Formula & Symmetry & System & Method & Result \\
\hline
tin monocarbide(11$\bar{2}$0) surface & R$\bar{3}$m & slab thickness = 5.3 Å & r²SCAN & mean nearest-neighbor separation 1.793 angstrom; vertical distance between the film's topmost and bottommost nuclei 4.120 angstrom; minimum nearest-neighbour distance 1.276 angstrom \\
Al$_{2}$As$_{3}$In$_{3}$P$_{2}$(100) surface & Imm2 & slab thickness = 6.2 Å & HSE06 & mean nearest-neighbor separation 2.495 angstrom; vertical distance between the film's topmost and bottommost nuclei 4.812 angstrom; minimum nearest-neighbour distance 2.356 angstrom \\
Ga2Al4PNAs4 & Cm & +1.5% shear strain between [001] and [010] & HSE06 & mean nearest-neighbor separation 2.207 angstrom; shortest Al–X distance (X in the first shell) 1.926 angstrom; longest Al–X distance (X = first-shell neighbor) 2.422 angstrom \\
Cr$_{2}$V$_{3}$W$_{6}$ & - & (110) slab, around 8 Å in thickness, indices relative to the ordered structure's axes, outermost Cr exchanged for Fe & GGA-PBEsol & mean nearest-neighbor separation 2.519 angstrom; thickness excluding van der Waals radii 7.437 angstrom; d$_{NN}$ between a substituted site and the rest of the film 2.400 angstrom \\
BaCa$_{2}$F$_{6}$ & Immm & at the lattice parameters of BaPb$_{2}$F$_{6}$ & r²SCAN & mean nearest-neighbor separation 2.511 angstrom; mean Ca-site bond distance (CN = 8) 2.546 angstrom \\
As$_{2}$Ca$_{6}$Ni(10$\bar{1}$0) surface & P$\bar{6}$2m & slab thickness = 6.8 Å & r²SCAN & mean nearest-neighbor separation 2.902 angstrom; vertical distance between the film's topmost and bottommost nuclei 5.786 angstrom; minimum nearest-neighbour distance 2.850 angstrom \\
Zr5Mn4Ru & P4/mmm & on the lattice of Nb5Mn4Ru & GGA-PBEsol & mean nearest-neighbor separation 2.631 angstrom; mean first-shell distance ⟨R⟩ for the Zr site 2.740 angstrom \\
Mg$_{2}$Se$_{5}$TeZn$_{4}$ & Cm & biaxially strained by +2% in the (100) plane, cell otherwise fixed & HSE06 & mean nearest-neighbor separation 2.536 angstrom; shortest Mg–X distance (X in the first shell) 2.573 angstrom; longest Mg–X distance (X = first-shell neighbor) 2.765 angstrom \\
BaCaAg2As2 & P-3m1 & +2% biaxial strain in the (11-20) plane, other dimensions held & r²SCAN & mean nearest-neighbor separation 2.882 angstrom; shortest Ag–X distance (X in the first shell) 2.652 angstrom; longest Ag–X distance (X = first-shell neighbor) 2.669 angstrom \\
rock-salt PbTe & Fm-3m & +2.25% uniaxial strain along [110], other dimensions held & r²SCAN & mean nearest-neighbor separation 3.267 angstrom; shortest Te–X distance (X in the first shell) 3.267 angstrom; longest Te–X distance (X = first-shell neighbor) 3.304 angstrom \\
Pd$_{2}$Si$_{3}$ & P6$_{3}$/mmc & +2.4% [0001] uniaxial strain, lateral dimensions fixed & r²SCAN & mean nearest-neighbor separation 2.487 angstrom; shortest Si–X distance (X in the first shell) 2.457 angstrom; longest Si–X distance (X = first-shell neighbor) 2.612 angstrom \\
GeLa$_{2}$O$_{7}$Ti & Cmc2$_{1}$ & [001]–[100] shear strain: +1.5% & r²SCAN & mean nearest-neighbor separation 1.974 angstrom; shortest Ge–X distance (X in the first shell) 1.799 angstrom; longest Ge–X distance (X = first-shell neighbor) 2.071 angstrom \\
TiCuGaAl & Pmmm & on the lattice of HfCuGaAl & r²SCAN & mean nearest-neighbor separation 2.780 angstrom; mean Ti-site bond distance (CN = 12) 2.809 angstrom \\
Fe$_{2}$MnPdPt$_{2}$ & P4/mmm & at the lattice parameters of MnFe$_{2}$Pt$_{2}$Ni & r²SCAN & mean nearest-neighbor separation 2.624 angstrom; mean Pd-site bond distance (CN = 12) 2.661 angstrom \\
As$_{2}$Ga$_{4}$In$_{3}$P$_{5}$ & R3m & biaxially strained by +3% in the (0001) plane, cell otherwise fixed & r²SCAN & mean nearest-neighbor separation 2.461 angstrom; shortest P–X distance (X in the first shell) 2.375 angstrom; longest P–X distance (X = first-shell neighbor) 2.583 angstrom \\
Ge$_{2}$LaMgRh(100) surface & I$\bar{4}$m2 & slab thickness = 6.2 Å & r²SCAN & mean nearest-neighbor separation 2.651 angstrom; vertical distance between the film's topmost and bottommost nuclei 4.854 angstrom; minimum nearest-neighbour distance 2.460 angstrom \\